crystal & space group & theory & cell volume per atom [Å³ per atom] \\
\hline
Tc-Co compound Tc$_3$Co & P6$_3$/mmc & PBEsol & 12.9 \\
W-Mo-Al compound W$_2$MoAl & P4$_2$/mmc & r2SCAN & 15.3 \\
V-Co-Ni compound V$_3$CoNi$_2$ & P4/mmm & r2SCAN & 11.6 \\
CdSnS2 & Amm2 & r²SCAN+rVV10 & 22.6 \\
GeH$_2$At$_2$ & C2/m & r²SCAN+rVV10 & 29.4 \\
Eu-Pt compound Eu$_4$Pt & P2/m & PET-OMat-S (machine-learned potential) & 39.6 \\
PtCu2Al & P4/mmm & r2SCAN & 13.0 \\
RbKAg2Te2 & P-3m1 & PBEsol & 32.1 \\